With r2SCAN meta-GGA, we obtain for YAlCO in P63mc a cell volume V of 107.0 Å³ and a number of atoms in the cell of 8.

With DFT (PBE), we obtain for BaSbBr in Pnma a volume of the conventional unit cell (12 atoms) of 447.8 Å³.

With DFT-LDA, we obtain for Ge2SiC in P-6m2 a conventional cell volume of 81.33 Å³ and a number of formula units Z of 1.

With rigid-ion Morse (force field), we obtain for CoZn2O3 in Cm a unit cell volume of 141.3 Å³, a number of atoms in the cell of 12 and a volume per atom of 11.77 Å³.

With BEEF-vdW, we obtain for intermetallic SrMgZn3 in I-4m2 a cell volume V (10 atoms) of 230.3 Å³.

Calculations on LiO3 (lithium ozonide) in Imm2 with SCAN+rVV10 yield a volume of the unit cell (8 atoms) of 72.31 Å³.

With DFT (PBE), we obtain for K2LiCoH6 (potassium lithium cobalt hydride) in P-3m1 a conventional cell volume (10 atoms) of 131.9 Å³.

Calculations on TlCuSc2SeS3 in P2/m with r2SCAN+rVV10 yield a conventional cell volume (16 atoms) of 336.3 Å³.

Calculations on rutile-type nickel(II) fluoride with r2SCANh yield a conventional cell volume (6 atoms) of 65.94 Å³.

With DFT (PBEsol), we obtain for intermetallic Pd3Cu3Au2 in Cmmm a volume of the unit cell of 224.6 Å³, a number of formula units Z of 2 and a volume per atom of 14.04 Å³.

With DFT (PBEsol), we obtain for KNbWO6 in Imma a cell volume V of 555.3 Å³, a number of formula units Z of 4 and a volume per atom of 15.42 Å³.

Calculations on intermetallic Fe2CoPd in Cmmm with DFT (PBEsol) yield a unit cell volume of 193.7 Å³ and a number of formula units Z of 4.

With r2SCAN meta-GGA, we obtain for Li3Al2(PO4)3 in P1 a volume of the unit cell (20 atoms) of 244.8 Å³ and a volume per atom of 12.24 Å³.

With r2SCAN meta-GGA, we obtain for intermetallic MnFePd6 in P4/mmm a unit cell volume of 116.7 Å³ and a number of formula units Z of 1.

Calculations on intermetallic V6IrPt in Pm-3 with r2SCAN meta-GGA yield a conventional cell volume of 108.5 Å³ and a number of atoms in the cell of 8.

Calculations on La4Si3 (lanthanum silicide) in P-1 with r2SCAN meta-GGA yield a volume of the unit cell of 380.4 Å³ and a number of formula units Z of 2.

With r2SCAN+rVV10, we obtain for YBi3O2S4 in P4mm a unit-cell volume (10 atoms) of 214.4 Å³.

With DFT-LDA, we obtain for BaPb2Nb2O8 in R3m a unit cell volume (hexagonal axes) of 619.3 Å³ and a number of atoms in the cell of 39.

With GAM, we obtain for intermetallic TiPd in P4/nmm (remark: doubtful: it relaxed to a cell whose proportions differ from the given one's by over 8%) a unit-cell volume (4 atoms) of 65.15 Å³.

With DFT (PBEsol), we obtain for ordered NaTa0.5Nb0.5O3 in Pm a unit cell volume (10 atoms) of 123.3 Å³.

Calculations on Mg2Au4Se3S5 in P1 with PET-OMat-S (machine-learned potential) yield a cell volume of 293.8 Å³ and a number of formula units Z of 1.

Calculations on Mg9W12(OH)2S24Br16 in P3 with r2SCAN meta-GGA yield a unit-cell volume of 1464 Å³ and a number of formula units Z of 1.

Calculations on intermetallic Hf3Ga5 in Pmmm with HSE12 yield a unit cell volume (Z = 1) of 141.5 Å³.

With HSEsol, we obtain for cubic pyrochlore Cd2Re2O7 a conventional cell volume of 1040 Å³ and a number of formula units Z of 8.